DFT results

KAg3Mn(CN)6 (space group #149) by r²SCAN => net magnetic moment 0.00 μB/formula unit
CdCr2S4 thiospinel by PBEsol => net magnetic moment 6.00 μB/formula unit
Cs7RbPd4I24 (space group Fmm2) by HSEsol => net magnetic moment 0.00 μB/formula unit
MnIrGa2 (space group #123) by optB88-vdW (remark: another spin order may be lower) => net magnetic moment 2.30 μB/formula unit
VPtS3Te (space group P3m1) by r2SCAN+rVV10 (remark: another spin order may be lower) => net magnetic moment 1.31 μB/formula unit
MnZnCo4S8 (space group #216) by PBE (remark: another spin order may be lower) => net magnetic moment 4.99 μB/formula unit
HfMnIrRh (space group #216) by r2SCAN-L => net magnetic moment 4.89 μB/formula unit
CsTa2WTeSe3S2 (space group #1) by r²SCAN => net magnetic moment 0.00 μB/formula unit